Simulation summary

tetragonal AgBiVO4 (space group P4_322, #95)
functional: PBE+U
unit-cell volume (Z = 4): 416.4 Å³
volume per atom: 14.87 Å³